{"formula": "Ti6CoS2", "sg": "#189", "xc": "PBEsol+DMFT", "electronic heat capacity coefficient γ [mJ/(mol K²)]": 16.074}